Simulation summary

compound & space group & method & remark & result \\
\hline
rhombohedral GaSc4N5 & R-3m & PBE & - & conventional cell volume (hexagonal axes) 334.2 Å³; number of formula units Z 3 \\
FeRh6B3 & Cm & r2SCAN & - & unit cell volume (Z = 4) 456.4 Å³ \\
trigonal TiTaN & P-3m1 & OFR2 & - & cell volume V 76.31 Å³; number of formula units Z 2 \\
monoclinic TaIrO5 & P21/c & r2SCAN+rVV10 & - & cell volume V (56 atoms) 624.4 Å³ \\
orthorhombic GaCuZn2Se4 & Fmm2 & PBEsol & - & volume of the conventional unit cell (Z = 4) 704.7 Å³ \\
half-Heusler ScNiSb & F-43m & PET-OMat-S (machine-learned potential) & - & conventional cell volume (Z = 4) 227.4 Å³ \\
orthorhombic ZnCu6Ni5 & Cmmm & r2SCAN & - & unit-cell volume (Z = 2) 266.4 Å³ \\
tetragonal Al2RhNi & P4/mmm & r2SCAN & - & unit-cell volume 50.44 Å³; number of formula units Z 1 \\
monoclinic calcium perrhenate & C2/m & r2SCAN & - & unit cell volume 409.2 Å³; number of atoms in the cell 22; volume per atom 18.60 Å³ \\
monoclinic CdAg2SiS3Se & Cm & r2SCAN & - & unit cell volume 368.7 Å³; number of atoms in the cell 16; volume per atom 23.04 Å³ \\
monoclinic VTiB2 & P21/c & PBEsol & - & unit cell volume (Z = 4) 154.2 Å³ \\
PdHfTi2S6 & Cm & r2SCAN & - & conventional cell volume (20 atoms) 396.8 Å³ \\
Ag2SnBiTe4 & Cmmm & r2SCAN & - & volume of the unit cell (Z = 2) 464.8 Å³ \\
SrMn2P2 & P-3m1 & HSE06 & doubtful: it relaxed to a cell whose proportions differ from the given one's by over 8% & unit cell volume (Z = 1) 113.0 Å³ \\
fcc hafnium & - & rev-vdW-DF2 & - & volume of the conventional unit cell 88.76 Å³; number of atoms in the cell 4 \\
B2N2Se & P1 & r2SCAN & - & cell volume (15 atoms) 273.6 Å³ \\
2H-aluminum nitride & - & optB88-vdW & - & unit cell volume (4 atoms) 42.07 Å³ \\
trigonal Al2In4N5As & P3m1 & r2SCAN+SOC & - & cell volume V 187.9 Å³; number of atoms in the cell 12 \\
tetragonal DyFrTe4 & P4/nbm & r2SCAN+rVV10 & - & conventional cell volume 448.8 Å³; number of atoms in the cell 12 \\
trigonal AuGeTe & P-3m1 & r2SCAN+rVV10 & - & volume of the conventional unit cell 147.5 Å³; number of atoms in the cell 6 \\
tetragonal TaLaAsO & P4/nmm & PBEsol & - & cell volume (Z = 2) 150.7 Å³ \\
Ba3Se & R-3m & vdW-DF3-opt2 & - & cell volume (hexagonal axes, 12 atoms) 606.7 Å³ \\
ScCo4Cd & F-43m & r2SCAN & - & cell volume V (Z = 4) 327.6 Å³; volume per atom 13.65 Å³ \\
monoclinic Al2Ga4N5P & Cm & SevenNet-l3i5 (machine-learned potential) & - & cell volume 301.9 Å³; number of formula units Z 2 \\